Crystal  Space group  Theory  Result
Cs2HgCdCl6  Fm-3m  r2SCAN with spin–orbit coupling  SOC-induced valence-band spin splitting 0.00 meV; valence-band linear Rashba/Dresselhaus spin-splitting coefficient 0.00 eV Å; conduction-band spin splitting Δc 0.00 meV; k-linear conduction-band spin-splitting coefficient 0.00 eV Å
PdSCl₂  P1̄  r2SCAN with spin–orbit coupling  SOC-induced valence-band spin splitting 0.00 meV; valence-band linear Rashba/Dresselhaus spin-splitting coefficient 0.00 eV Å; conduction-band spin splitting Δc 0.00 meV; k-linear conduction-band spin-splitting coefficient 0.00 eV Å
rubidium potassium gold sulfide RbKAu₂S₂  Amm2  r2SCAN with spin–orbit coupling  SOC-induced valence-band spin splitting 0.00 meV; conduction-band spin splitting Δc 8 meV; k-linear conduction-band spin-splitting coefficient 0.19 eV Å
potassium sodium aluminum hydride KNaAl₂H₈  R3̄m  r2SCAN with spin–orbit coupling  SOC-induced valence-band spin splitting 0.00 meV; valence-band linear Rashba/Dresselhaus spin-splitting coefficient 0.00 eV Å; conduction-band spin splitting Δc 0.00 meV; k-linear conduction-band spin-splitting coefficient 0.00 eV Å
strontium tungstate (SrWO₄)  P4/nbm  r2SCAN with spin–orbit coupling  SOC-induced valence-band spin splitting 0.00 meV; valence-band linear Rashba/Dresselhaus spin-splitting coefficient 0.00 eV Å; conduction-band spin splitting Δc 0.00 meV; k-linear conduction-band spin-splitting coefficient 0.00 eV Å
strontium molybdenum nitride Sr₃MoN₄  Pbca  r2SCAN with spin–orbit coupling  SOC-induced valence-band spin splitting 0.00 meV; valence-band linear Rashba/Dresselhaus spin-splitting coefficient 0.00 eV Å; conduction-band spin splitting Δc 0.00 meV; k-linear conduction-band spin-splitting coefficient 0.00 eV Å
Rh2SeSBr2  Cm  r2SCAN with spin–orbit coupling  SOC-induced valence-band spin splitting 16 meV; conduction-band spin splitting Δc 0.00 meV; k-linear conduction-band spin-splitting coefficient 0.15 eV Å
potassium thallium silver chloride KTlAg₂Cl₆  R3  r2SCAN with spin–orbit coupling  SOC-induced valence-band spin splitting 5 meV; conduction-band spin splitting Δc 0.00 meV